{"formula": "Nb8Fe2PdSb4", "sg": "I-42m", "xc": "r2SCAN meta-GGA", "abs(m_spin) on Fe (SOC) [Bohr magnetons]": 2.46}
{"formula": "La2AcPuO8 (lanthanum actinium plutonium oxide)", "sg": "P2/m, monoclinic", "xc": "r²SCAN+U", "abs(m_spin) on Pu (SOC) [Bohr magnetons]": 1.12, "total spin magnetic moment with spin-orbit coupling [μB per formula unit]": 0.95}
{"formula": "Ba3Fe2PtO9", "sg": "C2/m", "xc": "r2SCAN meta-GGA", "abs(m_spin) on Pt (SOC) [Bohr magnetons]": 0.22}
{"formula": "NiCr2Te4 (nickel chromium telluride)", "sg": "Fd-3m, cubic", "xc": "r2SCAN meta-GGA", "abs(m_spin) on Ni (SOC) [Bohr magnetons]": 0.77, "abs(m_spin) on Cr (SOC) [Bohr magnetons]": 3.11, "total spin magnetic moment with spin-orbit coupling [μB per formula unit]": 4.82}
{"formula": "RaRuCl6", "sg": "C2/c", "xc": "r²SCAN+rVV10", "abs(m_spin) on Ru (SOC) [Bohr magnetons]": 1.29}
{"formula": "Tl3PaPu2S6 (thallium protactinium plutonium sulfide)", "sg": "C2/m, monoclinic", "xc": "r²SCAN+rVV10", "abs(m_spin) on Pa (SOC) [Bohr magnetons]": 0.84, "abs(m_spin) on Pu (SOC) [Bohr magnetons]": 4.74}
{"formula": "CsPu2Br6 (cesium plutonium bromide)", "sg": "P-31m, trigonal", "xc": "r²SCAN+U", "abs(m_spin) on Pu (SOC) [Bohr magnetons]": 5.05, "total spin magnetic moment with spin-orbit coupling [μB per formula unit]": 10.72}
{"formula": "Pb2US4", "sg": "Pbam", "xc": "r²SCAN+rVV10", "abs(m_spin) on U (SOC) [Bohr magnetons]": 1.79, "total spin magnetic moment with spin-orbit coupling [μB per formula unit]": 1.90}
{"formula": "KNaWBr6", "sg": "P-31c", "xc": "r²SCAN+U+rVV10", "abs(m_spin) on W (SOC) [Bohr magnetons]": 1.37, "total spin magnetic moment with spin-orbit coupling [μB per formula unit]": 1.94}
{"formula": "intermetallic SrMn2Pt3", "sg": "P6/mmm, hexagonal", "xc": "r2SCAN meta-GGA", "abs(m_spin) on Mn (SOC) [Bohr magnetons]": 3.97}
{"formula": "TiTaO4 (titanium tantalum oxide)", "sg": "Cmm2, orthorhombic", "xc": "r²SCAN+U", "abs(m_spin) on Ti (SOC) [Bohr magnetons]": 0.67}
{"formula": "NiICl4", "sg": "C2/c", "xc": "r²SCAN+U+rVV10", "abs(m_spin) on Ni (SOC) [Bohr magnetons]": 1.59, "abs(m_spin) on I (SOC) [Bohr magnetons]": 0.21, "total spin magnetic moment with spin-orbit coupling [μB per formula unit]": 1.15}
{"formula": "Li2CaPuS4", "sg": "I-4m2", "xc": "r2SCAN meta-GGA", "abs(m_spin) on Pu (SOC) [Bohr magnetons]": 3.81}
{"formula": "Rb2UBr5 (rubidium uranium bromide)", "sg": "Pnma, orthorhombic", "xc": "r²SCAN+U", "abs(m_spin) on U (SOC) [Bohr magnetons]": 2.68, "total spin magnetic moment with spin-orbit coupling [μB per formula unit]": 2.90}
{"formula": "Li4IrO5 (lithium iridium oxide)", "sg": "I4/m, tetragonal", "xc": "r2SCAN meta-GGA", "abs(m_spin) on Ir (SOC) [Bohr magnetons]": 0.92}
{"formula": "SrFePoO6", "sg": "C2, monoclinic", "xc": "r²SCAN+U", "abs(m_spin) on Fe (SOC) [Bohr magnetons]": 3.34, "total spin magnetic moment with spin-orbit coupling [μB per formula unit]": 4.00}